Q: What does r2SCAN give for calcium palladium telluride (CaPdTe) [P6_3mc, No. 186]?
A: The colour CIELAB (L*) is 73, the colour CIELAB (a*) is -2, the colour CIELAB (b*) is 3 and the colour CIELAB (C*) is 3.

Task: estimate the HSE06 result for a Sc vacancy in scandium oxysulphide (Sc2O2S) [P6_3/mmc, No. 194].
Answer: transition level above valence band (+1/-3) 0.97 eV and transition level below conduction band (+1/-3) 2.21 eV

Task: estimate the rMGGAC result for the Pt-Li compound Pt8Li [I4/mmm, No. 139].
Answer: calculated band gap 0.00 eV

Q: What does LAK give for NaSi3BO8 [P-1, No. 2]?
A: The isotropic shear modulus is 53.6 GPa, the isotropic Young's modulus is 132 GPa, the isotropic Poisson's ratio is 0.235, the elastic constant C11 is 240 GPa, the elastic constant C12 is 17.6 GPa and the elastic constant C13 is 53.8 GPa.

Q: What does r2SCAN+rVV10 give for PtAsS4 [C2/m] (at 600 K)?
A: The cubic forces at classical thermal displacements percent of harmonic is 20, the four phonon percent of heat carrying phonons scattering is 8 and the tunnelling percent of conductivity is 6.

Task: estimate the LDA result for the Au-Cu-In compound Au4CuIn [C2/m, No. 12].
Answer: density of states within about 0.2 eV of the Fermi level 0.273 states/eV per atom

Q: What does Boltzmann transport with scattering in proportion to the density of states (r2SCAN's bands fitted to HSE06's, with spin-orbit coupling) give for barium indium antimonide (BaIn2Sb4) [Pnma, No. 62] (temperature: 600, bands: hse06)?
A: The Seebeck coefficient without doping at 600 K, with scattering in proportion to the density of states is 42 μV/K.

Q: What does r2SCAN give for the Mg-Al compound Mg5Al [P1, No. 1]?
A: The elastic constant (C11) is 71.1 GPa, the elastic constant (C12) is 27.4 GPa, the elastic constant (C13) is 32.7 GPa, the elastic constant (C22) is 75.9 GPa, the elastic constant (C23) is 29.3 GPa and the elastic constant (C33) is 73.1 GPa.